Simulation summary

1L MoS₂ in contact with Bi(0001) was studied in r²SCAN+rVV10 with HSE06 band edges (remark: this method failed a lab check: a barrier's change between two contacts, against spectra), where its Schottky barrier Φn equals 0.211 eV and its Schottky barrier Φp equals 1.866 eV.

Ca₂MgCu₄Ge₃ in P4̄m2 was studied in DFT (r2SCAN), where its real part of the dielectric function at 633 nm equals -7.2 and its ε2 at 633 nm equals 10.

Within DFT (r2SCAN), ErPt in Pnma is found to have an elastic modulus c11 of 135 GPa, an elastic modulus c12 of 104 GPa, an elastic modulus c13 of 82.6 GPa, an elastic modulus c22 of 171 GPa, an elastic modulus c23 of 117 GPa and an elastic modulus c33 of 173 GPa.

LiCrV(PO₄)₂F₂ in P1 was studied in r²SCAN+U, where its electron DOS effective mass equals 5.7 m0, its conduction band effective density of states Nc at room temperature equals 3.4e+20 cm^-3, its energy distance to the next-lowest conduction band with the same spin orientation equals 0.02 eV, its energy separation to the opposite-spin conduction band minimum equals 0.87 eV, its effective mass of holes equals 2.6 m0 and its valence band DOS mass equals 2.5 m0.